First-principles data

TlCdY [P6$_3$mc] | DFT (r2SCAN) | unit cell volume: 152.9 Å³ | number of formula units Z: 2 | volume per atom: 25.48 Å³
SnSiO$_4$ [Cmcm] | r2SCAN+rVV10 | unit cell volume: 278.2 Å³ | number of atoms in the cell: 24
Mn$_5$Cr [Amm2] | MACE-MPA-0 (machine-learned potential) | volume of the unit cell: 135.4 Å³ | number of atoms in the cell: 12 | volume per atom: 11.28 Å³
Ga$_2$AlMn$_6$V$_3$ [Immm] | SevenNet-0 (machine-learned potential) | unit cell volume (Z = 2): 295.5 Å³